PdAg₃ (P6̄m2)
functional: EAM (force field)
volume of the conventional unit cell: 65.96 Å³
number of atoms in the cell: 4

4H-elemental silver (P6₃/mmc)
functional: r2SCAN+D3(BJ)
volume of the conventional unit cell: 67.70 Å³
number of atoms in the cell: 4
volume per atom: 16.92 Å³

ZnBiI (Cmcm)
functional: optPBE-vdW
volume of the conventional unit cell: 459.1 Å³
number of formula units Z: 4
volume per atom: 38.26 Å³

MgSi₅ (Cm)
functional: r²SCAN
volume of the conventional unit cell (132 atoms): 2618 Å³